face-centered cubic Ir by Eliashberg theory (on r2SCAN's linear response, with PBEsol's spin-orbit correction) → electron–phonon coupling constant times mean square phonon energy 147 meV², r2SCAN logarithmically averaged phonon energy ħω_log, with the spin-orbit coupling correction if any 17.9 meV